Computed values

Formula & Space group & Method & Theoretical electronic band gap [eV] \\
\hline
As4MgRh6 & #187 & HSE06 & 0.00 \\